[DFT (r2SCAN)] Fe5CoP3 in Amm2, No. 38: cell volume = 195.8 Å³, number of atoms in the cell = 18, volume per atom = 10.88 Å³
[MACE-MPA-0 (machine-learned potential)] Mg3PdAl3SnGe in P-6, No. 174: cell volume (9 atoms) = 172.7 Å³, volume per atom = 19.18 Å³
[DFT-PBE] Cr3BC in Cmcm, No. 63: cell volume = 184.0 Å³, number of atoms in the cell = 20
[r2SCAN+U] CeNiF6 in Fm-3m, No. 225: cell volume = 574.1 Å³, number of atoms in the cell = 32, volume per atom = 17.94 Å³
[DFT (r2SCAN)] rhodium monotelluride in P21/c, No. 14: cell volume (8 atoms) = 163.4 Å³
[DFT (r2SCAN)] A15 Nb3Pt in Pm-3n, No. 223: cell volume (8 atoms) = 138.3 Å³, volume per atom = 17.29 Å³
[DFT (r2SCAN)] Li2NpN2 in P-3m1, No. 164: cell volume (Z = 1) = 58.40 Å³
[r2SCAN+D3(BJ)] BeSnP2 in I-42d: cell volume = 313.0 Å³, number of formula units Z = 4
[DFT (r2SCAN)] TaW2C in Cmmm: cell volume (Z = 2) = 113.9 Å³, volume per atom = 14.24 Å³
[DFT (r2SCAN)] Mg2ZrIr2 in Cmmm, No. 65: cell volume = 186.1 Å³, number of formula units Z = 2
[DFT-PBE] CaF2-type AuIn2: cell volume (12 atoms) = 298.8 Å³, volume per atom = 24.90 Å³
[hybrid DFT (HSE06)] wadeite-type K2TiSi3O9: cell volume (Z = 2) = 399.0 Å³
[PET-OMat-S (machine-learned potential)] Nb3Ta4Mo in P4/mmm, No. 123: cell volume (8 atoms) = 143.1 Å³
[PBE+D3(BJ)] Sb8Te9 in R-3m: cell volume (hexagonal axes, 51 atoms) = 1596 Å³
[DFT-PBE] L10 PdZn in P4/mmm: cell volume = 28.83 Å³, number of formula units Z = 1
[PET-OMAD-S (machine-learned potential)] B6N3SbP2 in P31m, No. 157: cell volume = 114.7 Å³, number of formula units Z = 1, volume per atom = 9.555 Å³